First-principles data

Within PBEsol+D3(BJ), calcium indium gallium oxide (Ca<sub>6</sub>InGaO<sub>2</sub>) (space group #225) is found to have a unit cell volume of 840.7 Å³ and a number of atoms in the cell of 40.
hafnium niobium tin sulfide (HfNbSnS<sub>6</sub>) (space group #162) was studied in r2SCAN+D3(BJ), where its unit cell volume (18 atoms) equals 387.3 Å³.
Within PBE+U, LaCo3B4O12 (space group C2) is found to have a unit cell volume (40 atoms) of 414.0 Å³.
NbWCo4 (space group F-43m) was studied in DFT (PBEsol), where its unit cell volume equals 285.6 Å³ and its number of atoms in the cell equals 24.